Compound	Space group	System	Functional	Remark	Result
Ag2SnSe2	No. 15	-	r²SCAN+rVV10	-	ε″ (interband, 0.5 eV) 4.6; ε″ (interband, 0.75 eV) 3.6; ε″ (interband, 1 eV) 3.9; ε″ (interband, 1.25 eV) 8.7; ε″ (interband, 1.5 eV) 15; ε″ (interband, 2 eV) 26
KHgBC3N3Cl	P21/c	-	r2SCAN	-	principal component of the electric field gradient at the potassium site 0.92 ×10²¹ V/m²; electric field gradient asymmetry η at the potassium nucleus 0.99; absolute value of eQV_zz/h at the potassium nucleus 1.34 MHz; K NQR frequency ν_NQR (highest line) 0.773 MHz
CdMg3STe3	No. 160	-	MS0	-	effective mass of electrons 0.21 m_0
Bi2In4S9	P21/m	-	r²SCAN+rVV10	-	C46 0.6 GPa
B1-MoN	Fm-3m	-	r²SCAN+SOC	-	D(E) averaged from about 0.4 eV below to about 0.4 eV above E_F 0.803 states/eV per atom
EuAuTeF	No. 129	-	HSE06	-	net spin moment 1.8 μB/atom
HfZrTiNi2Pd2As4	No. 6	-	r2SCAN	-	calculated band gap including spin-orbit coupling 0.00 eV
CoAuSb2	P-3m1	-	r²SCAN + spin-orbit coupling	-	spin-only saturation magnetization μ₀M_s 0.08 T
high-temperature BaGeO3	-	V_Ge[0], Ge-rich	r2SCAN	-	energy of formation 8.0 eV
HfGeO4(001) (I41/a)/SrPo(100) (Fm-3m) interface	-	-	r²SCAN+rVV10	-	work of interfacial separation 0.654 J/m^2; shortest nearest-neighbour distance across the interface 2.70 Å; interfacial dipole energy 0.432 eV
Sc2Cd2C	R-3m	-	PET-OMat-S (machine-learned potential)	without LO-TO splitting	highest optical phonon frequency at Γ 479 cm⁻¹
3R-ZrCl2	No. 160	-	r²SCAN and r²SCAN+rVV10	signs depend on the cell's orientation	Pockels tensor component r22 5.33 pm/V; Pockels tensor component r33 0.93 pm/V; Pockels tensor component r51 0.26 pm/V; Pockels tensor component r13 0.09 pm/V